Computed values

## CaNiP2O7 [P-1, no. 2], T/K = 600
r²SCAN+U results
size of cubic forces relative to harmonic forces in per cent for classical thermal motion: 18
Γ_4ph as a percentage of Γ_total for heat-carrying phonons: 23
Wigner coherence term as a percentage of total κL: 48

## bismuth nickel zirconium oxide (Bi2NiZrO6) [P2_1/c, no. 14], T/K = 300
r²SCAN+U results
size of cubic forces relative to harmonic forces in per cent for classical thermal motion: 16
Γ_4ph as a percentage of Γ_total for heat-carrying phonons: 29
Wigner coherence term as a percentage of total κL: 37

## double perovskite strontium yttrium niobate, T/K = 600
r2SCAN results
size of cubic forces relative to harmonic forces in per cent for classical thermal motion: 21
Γ_4ph as a percentage of Γ_total for heat-carrying phonons: 19
Wigner coherence term as a percentage of total κL: 41

## MgAl2TeO6 [C2/c, no. 15], T/K = 300
r2SCAN results
size of cubic forces relative to harmonic forces in per cent for classical thermal motion: 14
Γ_4ph as a percentage of Γ_total for heat-carrying phonons: 4
Wigner coherence term as a percentage of total κL: 5

## double perovskite Sr2DyRuO6, T/K = 300
r2SCAN results
size of cubic forces relative to harmonic forces in per cent for classical thermal motion: 15
Γ_4ph as a percentage of Γ_total for heat-carrying phonons: 9
Wigner coherence term as a percentage of total κL: 13

## SrAgP [P63/mmc], at 600 K
r2SCAN results
size of cubic forces relative to harmonic forces in per cent for classical thermal motion: 30
Γ_4ph as a percentage of Γ_total for heat-carrying phonons: 25
Wigner coherence term as a percentage of total κL: 7

## Cs2Nb3O5Cl7 [C2/c, no. 15], T/K = 300
r²SCAN+rVV10 results
size of cubic forces relative to harmonic forces in per cent for classical thermal motion: 17
Γ_4ph as a percentage of Γ_total for heat-carrying phonons: 15
Wigner coherence term as a percentage of total κL: 47

## Be3Mn4Si3O12Se [P-43n], at 300 K
r²SCAN+U results
size of cubic forces relative to harmonic forces in per cent for classical thermal motion: 15
Γ_4ph as a percentage of Γ_total for heat-carrying phonons: 7
Wigner coherence term as a percentage of total κL: 6

## Bi2Fe4O9 [Pbam], at 300 K
r²SCAN+U results
size of cubic forces relative to harmonic forces in per cent for classical thermal motion: 17
Γ_4ph as a percentage of Γ_total for heat-carrying phonons: 12
Wigner coherence term as a percentage of total κL: 12

## lithium calcium nickel fluoride (LiCaNiF6) [P-31c, no. 163], T/K = 300
r²SCAN+U results
size of cubic forces relative to harmonic forces in per cent for classical thermal motion: 21
Γ_4ph as a percentage of Γ_total for heat-carrying phonons: 8
Wigner coherence term as a percentage of total κL: 19

## FeSi-type ruthenium monosilicide, T/K = 600
r2SCAN results
size of cubic forces relative to harmonic forces in per cent for classical thermal motion: 18
Γ_4ph as a percentage of Γ_total for heat-carrying phonons: 7
Wigner coherence term as a percentage of total κL: 3

## orthorhombic GdMn2O5, T/K = 300
r²SCAN+U results
size of cubic forces relative to harmonic forces in per cent for classical thermal motion: 14
Γ_4ph as a percentage of Γ_total for heat-carrying phonons: 2
Wigner coherence term as a percentage of total κL: 3

## ordered In0.5Al0.5As [R3m, no. 160], T/K = 300
r²SCAN+rVV10 results
size of cubic forces relative to harmonic forces in per cent for classical thermal motion: 17
Γ_4ph as a percentage of Γ_total for heat-carrying phonons: 13
Wigner coherence term as a percentage of total κL: 0.00

## gadolinium indium oxide (Gd3InO6) [R-3, no. 148], T/K = 600
r2SCAN results
size of cubic forces relative to harmonic forces in per cent for classical thermal motion: 22
Γ_4ph as a percentage of Γ_total for heat-carrying phonons: 6
Wigner coherence term as a percentage of total κL: 12

## calcium magnesium copper phosphide (Ca3Mg2Cu2P4) [P-3m1, no. 164], T/K = 300
r2SCAN results
size of cubic forces relative to harmonic forces in per cent for classical thermal motion: 19
Γ_4ph as a percentage of Γ_total for heat-carrying phonons: 6
Wigner coherence term as a percentage of total κL: 4

## Nd4S3Br6 [C2/c, no. 15], T/K = 300
r²SCAN+rVV10 results
size of cubic forces relative to harmonic forces in per cent for classical thermal motion: 18
Γ_4ph as a percentage of Γ_total for heat-carrying phonons: 21
Wigner coherence term as a percentage of total κL: 43

## trigonal elemental selenium, T/K = 600
r²SCAN+rVV10 results
size of cubic forces relative to harmonic forces in per cent for classical thermal motion: 28
Γ_4ph as a percentage of Γ_total for heat-carrying phonons: 17
Wigner coherence term as a percentage of total κL: 7

## scheelite calcium wolframate, T/K = 300
r2SCAN results
size of cubic forces relative to harmonic forces in per cent for classical thermal motion: 14
Γ_4ph as a percentage of Γ_total for heat-carrying phonons: 5
Wigner coherence term as a percentage of total κL: 12

## copper gallium iodide (CuGaI4) [I-4, no. 82], T/K = 300
r²SCAN+rVV10 results
size of cubic forces relative to harmonic forces in per cent for classical thermal motion: 22
Γ_4ph as a percentage of Γ_total for heat-carrying phonons: 19
Wigner coherence term as a percentage of total κL: 6

## Co2AlO4 [Imma], at 300 K
r²SCAN+U results
size of cubic forces relative to harmonic forces in per cent for classical thermal motion: 14
Γ_4ph as a percentage of Γ_total for heat-carrying phonons: 2
Wigner coherence term as a percentage of total κL: 1

## half-Heusler CePdBi, T/K = 600
r²SCAN+rVV10 results
size of cubic forces relative to harmonic forces in per cent for classical thermal motion: 25
Γ_4ph as a percentage of Γ_total for heat-carrying phonons: 18
Wigner coherence term as a percentage of total κL: 3

## zinc phosphide (ZnP) [P-1, no. 2], T/K = 600
r2SCAN results
size of cubic forces relative to harmonic forces in per cent for classical thermal motion: 29
Γ_4ph as a percentage of Γ_total for heat-carrying phonons: 35
Wigner coherence term as a percentage of total κL: 5

## strontium scandium aluminum oxide (Sr2ScAlO5) [Cmc2_1, no. 36], T/K = 600
r2SCAN results
size of cubic forces relative to harmonic forces in per cent for classical thermal motion: 23
Γ_4ph as a percentage of Γ_total for heat-carrying phonons: 10
Wigner coherence term as a percentage of total κL: 20

## NdBr3 [Cmcm], at 600 K
r²SCAN+rVV10 results
size of cubic forces relative to harmonic forces in per cent for classical thermal motion: 26
Γ_4ph as a percentage of Γ_total for heat-carrying phonons: 13
Wigner coherence term as a percentage of total κL: 13